| formula | space group | theory | phonon energy below which half of the resistivity at 77 K lies [meV] |
|---|---|---|---|
| hexagonal ScTe | P6₃/mmc | DFT-r2SCAN | 12 |